Simulation summary

formula; space group; case; theory; workfunction [eV]
VNi3; Pmmn; (100) face, film thickness 6.1 Å; LDA; 5.08